orthorhombic As$_2$SO$_6$(001) covered by cubic ZrN(100)
functional: r2SCAN+rVV10
minimum interfacial distance: 2.07 angstrom
interface dipole: -1.77 eV

C$_{32}$H$_{22}$F$_{10}$N$_2$O$_6$ in P$\bar{1}$, Va$_{F}$ center, Wyck. 2i, x/a = 0.4, y/b = 0.01, z/c = 0.69
functional: HSE
(+/0) donor level above the valence band: 0.88 eV
donor ionization energy (+/0): 2.66 eV
acceptor ionization energy (0/-): 2.18 eV
(0/-) acceptor level below the conduction band: 1.36 eV

NbZnF$_6$ in I4/m
functional: r²SCAN
cell volume per atom: 13.8 A^3/atom

GaBa$_2$AsO in P2$_1$/m
functional: r2SCAN+rVV10
average phonon frequency: 153 cm-1
equivalent Debye temperature for the first phonon frequency moment: 293 K
largest frequency gap in the phonon band structure: 138 cm-1
ZPVE: 28.4 meV per atom
heat capacity per unit mass at constant volume and 298 K: 0.269 kJ/(kg K)

Fe$_2$CoO$_4$ in Imma
functional: revPBE+D3
remark: D3 may have made this false; in the model cell's axes, which needn't be the real crystal's
single-crystal elastic constant C11: 272 GPa
single-crystal elastic constant C12: 121 GPa
single-crystal elastic constant C13: 139 GPa
single-crystal elastic constant C33: 229 GPa
single-crystal elastic constant C44: 57.2 GPa
single-crystal elastic constant C66: 45.4 GPa

CaLaIr2Zn in Imm2
functional: r²SCAN
R(450 nm): 43 %
R(550 nm): 48 %
R(633 nm): 51 %
R(650 nm): 51 %

C$_{14}$H$_{12}$N$_2$S$_4$ in P$\bar{1}$, under 2 GPa
functional: r2SCAN+D4
remark: doubtful
electron effective mass m*: 2.08 m_e

InZn$_2$SbO$_6$ in R3
functional: r²SCAN
remark: signs depend on the cell's orientation
ionic contribution to the electro-optic coefficient r$_{13}$: -1.67 pm/V
ionic contribution to the electro-optic coefficient r$_{33}$: -1.22 pm/V
ionic contribution to the electro-optic coefficient r$_{51}$: -0.48 pm/V
ionic contribution to the electro-optic coefficient r$_{11}$: -0.22 pm/V
ionic contribution to the electro-optic coefficient r$_{22}$: 0.36 pm/V
ionic contribution to the electro-optic coefficient r$_{41}$: 0.00 pm/V

TiCuTlTe$_3$ in P2$_1$/m, (20$\bar{1}$)-oriented surface
functional: r²SCAN
remark: perhaps lowered by a distortion
specific surface energy: 0.23 J/m2

MnNaRb$_2$O$_4$ in P2$_1$/m, (010)-oriented surface, 14.9 Å thick
functional: r²SCAN
surface IP: 3.96 eV

Ni$_9$ZnO$_{10}$ in P$\bar{1}$, double counting: following, bands: pbesol, kelvin: 600
functional: PBEsol+DMFT at 600 K with no U on the anions, paramagnetic
DMFT bandgap E$_g$ in the PM phase: 2.15 eV
largest PM-state long-lived site magnetic moment along one axis calculated with DMFT: 1.84 μ_B
largest DMFT instantaneous on-site magnetic moment (z component): 1.88 μ_B

W$_{17}$O$_{47}$ in P2/m
functional: r²SCAN
remark: doubtful: it includes the strain energy of another functional's geometry
ΔE$_f$: -2.31 eV/atom